crystal & symmetry & case & method & remark & result & experiment \\
\hline
AuSnF & C2 & - & r²SCAN & - & F 2p orbital occupancy per atom 5.6; E$_{F}$-referenced center of mass of the occupied F 2p partial DOS -5.98 eV & - \\
GaAs & - & $\mathrm{Ga_{As}}$–$\mathrm{B_{Ga}}$ complex & r²SCAN & B_Ga–Ga_As can rearrange into a lower defect & (+/0) CTL above the VBM -0.02 eV; (0/-) CTL above the VBM 0.30 eV & - \\
InB$_{4}$NAs$_{4}$ & R3m & biaxial ε$_{∥}$ = +1.2%, (10-10) plane & MACE-MPA-0 (machine-learned potential) & - & wavenumber of the lowest-lying optical phonon at the Brillouin zone centre (negative if imaginary) 46.24 cm⁻¹ & - \\
IrPt2Pd & P4/mmm & - & HSE & without LO-TO splitting & ω$_{max}$(Γ) 206 cm⁻¹ & - \\
double perovskite Sr$_{2}$InTaO$_{6}$ & - & temperature: 300 & Boltzmann equation in r2SCAN & - & average lattice thermal conductivity at 300 K (r2SCAN) 4.02 W/m·K; lowest principal lattice thermal conductivity at 300 K from the phonon Boltzmann equation with r2SCAN force constants 3.93 W/m·K; ratio of maximum to minimum directional lattice thermal conductivity at 300 K from the Boltzmann transport equation with the r2SCAN functional 1.06; ⟨Γ/ω⟩ (phonon BTE, r2SCAN, 300 K) 2.80 %; off-diagonal fraction κ$_{OD}$/κ$_{L}$ at 300 K (BTE, r2SCAN) 13.00 % & - \\
Ag$_{2}$ZnSnS$_{4}$ & I-4 & - & HSE & - & a-axis length 5.838 Å; c-axis lattice parameter 10.94 Å; mass density 4.705 g/cm^3; average nearest-neighbour interatomic distance 2.418 Å; shortest bond length from Sn to its first coordination sphere 2.410 Å; longest Sn–neighbour distance in the first coordination sphere 2.410 Å & a = 5.786, c = 10.829 Å (pirquitasite, X-ray diffraction), density = 4.822 g/cm³ (pirquitasite, calculated from X-ray cell, X-ray diffraction) \\
BaCa3Sc2Ta2O12 & Pn-3 & - & r²SCAN & without LO-TO splitting & ω$_{max}$(Γ) 814 cm⁻¹ & - \\
Sr$_{6}$Ge$_{2}$ON & P2$_{1}$/c & - & r2SCAN+rVV10 & - & first-neighbor distance r(Sr–N) 2.53 Å; first-neighbor distance r(Sr–O) 2.56 Å; first-neighbor distance r(Sr–Ge) 3.30 Å & - \\
(010)-oriented ZnV$_{2}$O$_{6}$ surface & Ccce & - & r2SCAN+rVV10 & - & surface ionization potential (semilocal DFT) 8.90 eV; surface electron affinity (semilocal DFT) 7.25 eV & - \\
GaGeAsS & P-6m2 & carriers: holes & a thermal average over PBEsol's bands (fitted to HSE06's, with spin-orbit coupling) & - & m*$_{h}$,cond (HSE06 bands) 0.365 m0 & - \\
AgIn$_{5}$Se$_{8}$ & P-42m & $\mathrm{H_{i}}$ defect, in the growth limit that most favours this defect & r2SCAN+rVV10 with HSE06 band edges & - & E$_{form}$ at the VBM (q = +1) 0.25 eV; E$_{form}$ at the VBM (q = 0) 1.41 eV; E$_{form}$ at the VBM (q = -1) 2.81 eV & - \\
SrLa$_{4}$Zn$_{5}$ & P4/mmm & - & r²SCAN & - & La 5d orbital occupancy per atom 2.7; E$_{F}$-referenced center of mass of the occupied La 5d partial DOS -1.55 eV; La 4f orbital occupancy per atom 0.2; E$_{F}$-referenced center of mass of the occupied La 4f partial DOS -0.93 eV; Zn 3d orbital occupancy per atom 10; E$_{F}$-referenced center of mass of the occupied Zn 3d partial DOS -7.18 eV & - \\